formula  space group  method  result
zinc diselenide (ZnSe2)  P63/mmc, hexagonal  LDA  unit cell volume (Z = 2) 121.0 Å³
Ga2Sn2O5  P21/c, monoclinic  r²SCAN+rVV10  unit cell volume (Z = 8) 955.4 Å³; volume per atom 13.27 Å³
pyrochlore neodymium zirconium oxide  -  LAK  unit cell volume (88 atoms) 1259 Å³
Sr2TiRuO6  I4/m, tetragonal  PBE  unit cell volume 245.1 Å³; number of formula units Z 2
Ti7RuO16  Immm, orthorhombic  r²SCANh  unit cell volume 496.8 Å³; number of formula units Z 2
Mg2Sn3O5  R3m, rhombohedral  PBE  unit cell volume (hexagonal axes, 30 atoms) 495.0 Å³
TmWC2  Pnma, orthorhombic  r2SCAN  unit cell volume 201.3 Å³; number of atoms in the cell 16
PtTcP8F24  P-43m, cubic  r2SCAN  unit cell volume 578.0 Å³; number of formula units Z 1
Al4SiC4  P63mc, hexagonal  r2SCAN  unit cell volume 201.1 Å³; number of formula units Z 2
Nb4TiMo  P-3m1  HSE06  unit cell volume (6 atoms) 102.9 Å³
HgZnS2  R3m, rhombohedral  Stillinger-Weber (force field)  unit cell volume (hexagonal axes, 12 atoms) 267.8 Å³; volume per atom 22.31 Å³
Ti2SSeTe2  P3m1, trigonal  r²SCAN+rVV10  unit cell volume 146.3 Å³; number of atoms in the cell 6; volume per atom 24.39 Å³
BST 50/50 (BaSrTi2O6)  P4/mmm, tetragonal  MACE-MPA-0+D3(BJ) (machine-learned potential)  unit cell volume 124.4 Å³; number of atoms in the cell 10
Pd4Zn3Al  I4/mmm, tetragonal  HISS+SOC  unit cell volume 225.1 Å³; number of atoms in the cell 16; volume per atom 14.07 Å³
vanadium metal (V)  Fd-3m, cubic  AM05  unit cell volume (24 atoms) 320.2 Å³
GaAl4P3As2  R3m, rhombohedral  MACE-MPA-0 (machine-learned potential)  unit cell volume (hexagonal axes, 30 atoms) 651.8 Å³; volume per atom 21.73 Å³